Zr3AlC [Cmcm]; r²SCAN (remark: metallic, and in good metals electrons carry most of the heat); electronic thermal conductivity LσT at 300 K (Wiedemann–Franz): 19 W/(m K); bulk modulus divided by modulus of rigidity: 1.43; longitudinal acoustic velocity: 6.73 km/s; speed of sound (transverse waves): 4.05 km/s; mean acoustic wave velocity: 4.48 km/s; Debye temperature: 507 K; κ_min: 1.2 W/(m K)
tetragonal FePd(001) deposited on rock-salt MgO(100); r²SCAN+rVV10; minimum distance across the interface d_min: 2.53 angstrom; dipole-induced potential shift at the interface: 1.35 eV
Si0.56Ge0.36Ca0.08O1.92 glass; r²SCAN+rVV10 (remark: a learned potential made the glass); harmonic cV at 500 K: 0.783 J/g·K; harmonic cV at 600 K: 0.827 J/g·K
hexagonal ZnIn2S4 [P-3m1]; r²SCAN+SOC (remark: The undoped crystal's own electrons and holes change the coefficient by 10 μV/K or more up to 10¹⁹ per cm³ at 600 K and up to 10²⁰ at 900 K, and the second set's often at heavier doping and lower temperature too. Those values, of which some even have their sign reversed, hang on the gap, and on giving electrons and holes the same relaxation time. r2SCAN usually makes a gap too narrow. HSE06 gives these bands a gap of 1.00 eV); ratio of a-axis electrical conductivity to relaxation time at 300 K without doping: 0.00016 ×10¹⁸ per Ω m s; ratio of a-axis electrical conductivity to relaxation time at 600 K without doping: 0.061 ×10¹⁸ per Ω m s; ratio of a-axis electrical conductivity to relaxation time at 900 K without doping: 0.51 ×10¹⁸ per Ω m s
CsCl-type UAs; r²SCAN; CIELAB lightness: 75; a* coordinate in CIELAB color space: 3; CIE 1976 b* coordinate: 3; CIELAB chroma: 4
VCr2C2 [Cmcm]; r²SCAN; zz component of the V electric-field-gradient tensor in its principal axis system: -2.83 ×10²¹ V/m²; ηQ(V): 0.27; magnitude of the V quadrupole coupling constant: 3.56 MHz; position of the highest-frequency peak in the vanadium NQR spectrum: 0.757 MHz; zz component of the Cr electric-field-gradient tensor in its principal axis system: 2.69 ×10²¹ V/m²; ηQ(Cr): 0.52
Ti2Ni9Ir [C2/m]; r²SCAN; Ti 3d PDOS at EF (states/eV/Ti atom): 0.34; Ni 3d PDOS at EF (states/eV/Ni atom): 0.87; Ir 5d PDOS at EF (states/eV/Ir atom): 0.88
Cr3CAs [Cmcm]; r²SCAN; shear modulus μ: 81.6 GPa; elastic modulus (E): 197 GPa; transverse contraction ratio: 0.20; crystallographic density Dx: 6.41 g/cc; bulk modulus: 109 GPa; universal anisotropy factor AU: 0.26